Crystal & Symmetry & Case & Method & Remark & γ_surf [J/m^2] \\
\hline
(11-20) ordered Mg0.5Hg0.5Te surface & R3m & - & r2SCAN & - & 0.26 \\
Ba3TiO5 & P4/ncc & (100) surface & r2SCAN+U & - & 0.67 \\
NdMg4Ga2 & P42/mnm & (211) surface & r2SCAN & - & 0.89 \\
CoPtNi2 & P4mm & (110) surface, 7.4 Å film & HSEsol & doubtful: it includes the strain energy of another functional's geometry & 2.01 \\
Ca2MnAl3 intermetallic & R-3m & (20-25) slab & r2SCAN & - & 1.07 \\
In13P11S3 & P3 & (10-10) surface & r2SCAN & - & 0.61 \\
(112) kesterite-type Cu2MgSe4Sn surface & - & - & r2SCAN & may be polar & 0.48 \\
kesterite Ag2ZnGeS4 & I-4 & (110) surface, ending in half a plane of AgZn over S & r2SCAN & - & 0.56 \\